compound & space group & system & method & result \\
\hline
In$_4$Mg$_4$Sr$_3$ & Immm & - & r2SCAN meta-GGA & CIELAB lightness L* 84; CIE a* -4; color parameter b* 0.00; colour coordinate C* (CIELAB) 4 \\
BaAu2P4 & Fddd & Si on P's site & r2SCAN with HSE06 band edges & number of unpaired electrons in the 0 charge state 1; number of unpaired electrons in the -1 charge state 0.00 \\
Cu$_2$Mg$_2$Y & I4/mmm & - & r2SCAN meta-GGA & D(E$_F$) 0.58 per eV per atom \\
Br$_6$Cs$_2$MgSn & Fm-3m & - & r2SCAN+rVV10 & n-type DOS effective mass 0.90 m0; conduction band effective density of states N$_c$ at 300 K 2.1e+19 cm⁻³; energy separation between the two lowest conduction bands 1.53 eV; effective mass of holes 1.1 m0; m$_{dh}$* 5.8 m0; effective density of states for holes at T = 300 K 3.5e+20 cm⁻³ \\
Au3TaTe4 & P-43m & - & HSE06 hybrid DFT & computed E$_g$ 1.75 eV \\
SiGe (Ge fraction 0.75)/germanium, (110) orientation, at the in-plane lattice constant of Ge & - & - & HSE06 with spin–orbit coupling & CBM of Ge relative to Si$_{0.25}$Ge$_{0.75}$ 0.031 eV; VBM of Si$_{0.25}$Ge$_{0.75}$ relative to Ge -0.165 eV; computed band gap of Si$_{0.25}$Ge$_{0.75}$ 0.850 eV; computed band gap of Ge 0.716 eV \\
ZrAuAl2 & Cmcm & (001) surface, 13.4 Å film & PET-OMat-S (machine-learned potential) & γ$_{surf}$ 1.56 J/m^2 \\
Cl$_4$InNaZn & P2$_1$/m & - & r2SCAN+rVV10 & E_above_hull 26 meV atom⁻¹; cohesive energy 3.02 eV per atom; calculated density 3.18 g/cm^3 \\